Formula; Space group; Case; Functional; Result
Zn6GaAl; Cmmm; ordered, space group P4/mmm; DFT (PBEsol); near-Fermi-level density of states (DOS, window half-width ≈ 0.4 eV) 0.287 states/eV per atom
Ti2Rh3Au; P2/m; -; DFT (r2SCAN); "near-Fermi-level density of states (DOS, window half-width ≈ 0.4 eV) 0.624 states/eV per atom; highest zone-center phonon frequency of the computed cell 289.1 1/cm"